Simulation summary

r2SCAN run on GaAs covered by a-B0.8Sc0.2O1.5 (remark: a learned potential made the glass; this method failed its lab check) finished: dielectric layer mass density = 2.054 g/cm3, high-frequency dielectric constant of the insulator = 2.388
r2SCAN+rVV10 run on monoclinic francium potassium bromide FrK5Br6 (C2/m) finished: K 3p orbital occupancy per atom = 6.0, mean energy of the filled potassium 3p states measured from the valence band edge = -11.58 eV, Br 4p orbital occupancy per atom = 5.8, mean energy of the filled bromine 4p states measured from the valence band edge = -0.51 eV
r2SCAN run on monoclinic Sn5Se5S (C2/m), (100) facet, t_film = 18.3 Å finished: electronic DOS in a window of about ±0.2 eV centered on the Fermi energy = 0.370 states/eV per atom
r2SCAN run on orthorhombic intermetallic HfZnGaAl (Pmmm), (001) facet finished: surface formation energy = 1.73 J/m^2
r2SCAN with HSE06 band edges run on NiSb2 on a Ge(110) substrate (remark: this method failed its lab check) finished: n-type Schottky barrier height = 0.60 eV, p-type Schottky barrier height = 0.05 eV
r2SCAN run on orthorhombic intermetallic Nb2Ru5Ir (Pbam) finished: Nb 4d orbital occupancy per atom = 4.1, band center ε_4d − E_F of occupied Nb states = -2.93 eV, Ru 4d orbital occupancy per atom = 7.2, band center ε_4d − E_F of occupied Ru states = -2.64 eV, Ir 5d orbital occupancy per atom = 7.8, band center ε_5d − E_F of occupied Ir states = -3.36 eV
r2SCAN+rVV10 with HSE06 band edges run on rhombohedral bismuth scandium telluride BiScTe3 (R3m), Bi antisite on the Sc site (Bi_Sc), optimal growth conditions for forming the defect (remark: further charges may be stable) finished: defect formation energy at mid-gap = -0.05 eV
r2SCAN+rVV10 run on KNa2AsS4 (I-42m) finished: in-plane (ab) hole effective mass = 2.3 m_e, hole mass parallel to the c-axis = 1.7 m_e
r2SCAN run on orthorhombic intermetallic Pd5Au6Zn (Cmmm) finished: EFG tensor eigenvalue V_zz for Zn = 1.37 ×10²¹ V/m², Zn quadrupolar asymmetry parameter η_Q = 0.12, Zn NQCC (absolute value) = 4.04 MHz, highest Zn NQR frequency = 1.21 MHz
HSE06 run on cubic copper cobalt gallium sulfide CuCo4GaS8 (F-43m) finished: theoretical band gap = 1.60 eV
r2SCAN run on cubic intermetallic ScZrRhPd (F-43m) finished: average QTAIM charge of Sc = 1.59 e, average QTAIM charge of Zr = 1.59 e, average QTAIM charge of Rh = -1.73 e, average QTAIM charge of Pd = -1.44 e
r2SCAN run on orthorhombic yttrium rhodium copper silicide Y2Rh2CuSi3 (Amm2) finished: ρλ along the worst axis = 19.6 ×10⁻¹⁶ Ω m²